Within r2SCAN+SOC, Co1 N1 Sr1 [P42/mmc] is found to have an orbital moment of Co for c-axis magnetisation of 0.072 μ_B and an orbital moment of Co for a-axis magnetisation of 0.045 μ_B.
C2 Fe1 Lu1 [Amm2] was studied in r2SCAN+SOC, where its orbital moment of Fe for c-axis magnetisation equals 0.052 μ_B.
Co2 Ga4 Rh1 [I4/mmm] was studied in r2SCAN+SOC, where its orbital moment of Co for a-axis magnetisation equals 0.049 μ_B.
In5 Mn1 Y1 [P4/mmm] was studied in r2SCAN+SOC, where its orbital moment of Y for c-axis magnetisation equals -0.003 μ_B.
Fe6 Ge3 Sc2 [P-62m] was studied in r2SCAN+SOC, where its orbital moment of Sc for a-axis magnetisation equals 0.001 μ_B.
Within r2SCAN+SOC, Co1 Cr2 Ni6 [Fmmm] is found to have an orbital moment of Co for c-axis magnetisation of 0.080 μ_B and an orbital moment of Co for a-axis magnetisation of 0.065 μ_B.
NbMnNiIr [Pmmm] was studied in r2SCAN+SOC, where its orbital moment of Nb for a-axis magnetisation equals -0.011 μ_B, its orbital moment of Ni for a-axis magnetisation equals 0.002 μ_B, its orbital moment of Nb for c-axis magnetisation equals -0.017 μ_B and its orbital moment of Mn for c-axis magnetisation equals 0.028 μ_B.
Within r2SCAN+SOC, F6 Mn1 Tl1 V1 [C2] is found to have a V orbital moment for magnetization along the b axis of -0.040 μ_B.
Within r2SCAN+SOC, Co1 Zn1 Zr6 [I4/mmm] is found to have an orbital moment of Co for c-axis magnetisation of 0.059 μ_B and an orbital moment of Co for a-axis magnetisation of 0.061 μ_B.
Within r2SCAN+SOC, Al2 Fe1 Ir1 [P4/mmm] is found to have an orbital moment of Ir for c-axis magnetisation of 0.006 μ_B.
C1 Cr1 Ga1 Sc2 [P4/mmm] was studied in r2SCAN+SOC, where its orbital moment of Cr for a-axis magnetisation equals -0.019 μ_B.
Mn1 Mo1 Se4 [Cm] was studied in r2SCAN+SOC, where its Mn orbital moment for magnetization along the b axis equals 0.021 μ_B, its Mo orbital moment for magnetization along the b axis equals -0.018 μ_B, its μ_orb of Mn (spins ∥ [−0.40 0 1]) equals 0.030 μ_B and its μ_orb of Mo (spins ∥ [−0.40 0 1]) equals -0.019 μ_B.
Within r2SCAN+SOC, Cr1 Cs1 Ge1 Te3 [P21/m] is found to have a Cr orbital moment for magnetization along the b axis of 0.020 μ_B.
Within r2SCAN+SOC, CoNi [P-3m1] is found to have an orbital moment of Co for c-axis magnetisation of 0.069 μ_B, an orbital moment of Ni for c-axis magnetisation of 0.044 μ_B, an orbital moment of Co for a-axis magnetisation of 0.068 μ_B and an orbital moment of Ni for a-axis magnetisation of 0.045 μ_B.
LaCo3Ga2 [P6/mmm] was studied in r2SCAN+SOC, where its orbital moment of Co for c-axis magnetisation equals 0.079 μ_B and its orbital moment of Co for a-axis magnetisation equals 0.074 μ_B.
Within r2SCAN+SOC, Ni1 Pd3 Zn1 [C2/c] is found to have a Ni orbital moment for magnetization along the b axis of 0.072 μ_B.